{"compound": "breithauptite (NiSb)", "space_group": "P63/mmc", "method": "DFT-PBEsol", "unit-cell volume [Å³]": 67.34, "number of atoms in the cell": 4, "volume per atom [Å³]": 16.84}
{"compound": "tetragonal Fe2Pt3Co3", "space_group": "P4mm", "method": "MACE-MPA-0 (machine-learned potential)", "conventional cell volume [Å³]": 106.1, "number of atoms in the cell": 8}
{"compound": "orthorhombic zinc selenite", "space_group": "Pbca", "method": "DFT (r2SCAN)", "cell volume [Å³]": 540.4, "number of formula units Z": 8, "volume per atom [Å³]": 13.51}
{"compound": "monoclinic CaTmAgTe3", "space_group": "P2_1/m", "method": "r2SCAN+rVV10", "volume of the conventional unit cell (Z = 2) [Å³]": 348.8}
{"compound": "tetragonal Ta2W", "space_group": "I4/mmm", "method": "hybrid DFT (HSE06)", "cell volume [Å³]": 103.3, "number of atoms in the cell": 6}
{"compound": "tetragonal ordered Sc0.2In0.8N", "space_group": "I4/m", "method": "MACE-MPA-0 (machine-learned potential)", "unit cell volume [Å³]": 254.2, "number of atoms in the cell": 20}
{"compound": "Ga8P7As", "space_group": "F-43m", "method": "PET-OMat-S (machine-learned potential)", "volume of the conventional unit cell (64 atoms) [Å³]": 1358}
{"compound": "rhombohedral Li2BaCr2O8", "space_group": "R-3", "method": "DFT (r2SCAN)", "cell volume V (hexagonal axes, 39 atoms) [Å³]": 484.8}
{"compound": "B-type scandium(III) oxide", "space_group": "C2/m", "method": "DFT-PBEsol", "volume of the conventional unit cell (Z = 6) [Å³]": 327.1}
{"compound": "TeO2", "space_group": "C2", "method": "optPBE-vdW", "unit cell volume (12 atoms) [Å³]": 193.6}
{"compound": "CsCl-type ScIr", "method": "DFT-PBE", "unit cell volume [Å³]": 33.64, "number of atoms in the cell": 2}
{"compound": "trigonal Sn2SeCTe5", "space_group": "P3m1", "method": "r2SCAN+rVV10", "unit cell volume [Å³]": 251.2, "number of formula units Z": 1, "volume per atom [Å³]": 27.91}
{"compound": "tetragonal KAg2VO4", "space_group": "I-42m", "method": "AM05", "conventional cell volume (Z = 2) [Å³]": 243.2}
{"compound": "orthorhombic Cs2PdP2", "space_group": "Cmcm", "method": "DFT-PBE", "unit cell volume (20 atoms) [Å³]": 661.8, "volume per atom [Å³]": 33.09}
{"compound": "triclinic RbZn2(SeO3)2(OH)", "space_group": "P-1", "method": "DFT (r2SCAN)", "cell volume V [Å³]": 394.4, "number of formula units Z": 2, "volume per atom [Å³]": 15.17}
{"compound": "trigonal TiW3CN3", "space_group": "P3m1", "method": "PET-OMat-S (machine-learned potential)", "cell volume (8 atoms) [Å³]": 82.47, "volume per atom [Å³]": 10.31}
{"compound": "orthorhombic Nb2WReTe8", "space_group": "Pmm2", "method": "r2SCAN+rVV10", "unit cell volume [Å³]": 315.9, "number of atoms in the cell": 12}
{"compound": "La3ScO6", "space_group": "Cm", "method": "r2SCAN+rVV10", "unit cell volume [Å³]": 311.0, "number of atoms in the cell": 20}
{"compound": "tetragonal CaTiIr2Ge", "space_group": "I-4m2", "method": "hybrid DFT (HSE06)", "volume of the unit cell (Z = 2) [Å³]": 183.8, "volume per atom [Å³]": 18.38}
{"compound": "CaPo", "space_group": "Fm-3m", "method": "r2SCAN+rVV10", "cell volume (8 atoms) [Å³]": 275.0, "volume per atom [Å³]": 34.37}
{"compound": "orthorhombic Au2GeSe2S", "space_group": "Cmc2_1", "method": "HSE06+D3", "volume of the unit cell [Å³]": 547.0, "number of formula units Z": 4}
{"compound": "V12Ge3P", "space_group": "Pmmm", "method": "DFT (r2SCAN)", "conventional cell volume (Z = 1) [Å³]": 208.0}
{"compound": "Rh2NiAl3", "space_group": "P4/mmm", "method": "OFR2", "volume of the conventional unit cell (6 atoms) [Å³]": 76.01, "volume per atom [Å³]": 12.67}
{"compound": "tetragonal cobalt metal", "space_group": "I4/mmm", "method": "PET-OMat-S (machine-learned potential)", "unit cell volume [Å³]": 22.03, "number of atoms in the cell": 2, "volume per atom [Å³]": 11.01}
{"compound": "orthorhombic Ta5NbN6", "space_group": "Pmm2", "method": "DFT-PBEsol", "unit cell volume (Z = 1) [Å³]": 127.7}
{"compound": "tetragonal perovskite sodium tantalum oxide", "method": "DFT-PBEsol", "conventional cell volume (10 atoms) [Å³]": 119.3}
{"compound": "Ba2TiVS6", "space_group": "P-3m1", "method": "DFT-PBEsol", "unit-cell volume [Å³]": 214.8, "number of atoms in the cell": 10}
{"compound": "triclinic ordered Al0.625In0.25Ga0.125Sb0.5As0.5", "space_group": "P1", "method": "HISS+SOC", "volume of the conventional unit cell [Å³]": 441.1, "number of atoms in the cell": 16}
{"compound": "orthorhombic CsLi5S3", "space_group": "Pnnm", "method": "DFT (r2SCAN)", "unit cell volume (Z = 4) [Å³]": 729.7, "volume per atom [Å³]": 20.27}
{"compound": "rhombohedral W2Nb5", "space_group": "R-3m", "method": "MACE-MPA-0 (machine-learned potential)", "cell volume (hexagonal axes, 21 atoms) [Å³]": 368.7}
{"compound": "Ti2MoSi6", "space_group": "C222", "method": "DFT-PBE", "volume of the unit cell (18 atoms) [Å³]": 251.4, "volume per atom [Å³]": 13.96}
{"compound": "monoclinic HgCdZn(SH)S2Cl", "space_group": "P2_1/m", "method": "HSE06+D3", "conventional cell volume (Z = 2) [Å³]": 347.7, "volume per atom [Å³]": 21.73}